DFT results

tetragonal Ru2Y5Sb [I4/mcm] / r²SCAN / reflectance at 450 nm 49 % / reflectance at 550 nm 51 % / reflectance at 633 nm 54 % / reflectance at 650 nm 54 %
tetragonal Al2VHf [P4/mmm] / r²SCAN / reflectance at 450 nm 52 % / reflectance at 550 nm 53 % / reflectance at 633 nm 55 % / reflectance at 650 nm 54 %
MnRh5Al4 [P4/mmm] / r²SCAN / reflectance at 450 nm 46 % / reflectance at 550 nm 51 % / reflectance at 633 nm 53 % / reflectance at 650 nm 53 %
orthorhombic Ag5Ca6 [Immm] / r²SCAN / reflectance at 450 nm 60 % / reflectance at 550 nm 67 % / reflectance at 633 nm 70 % / reflectance at 650 nm 71 %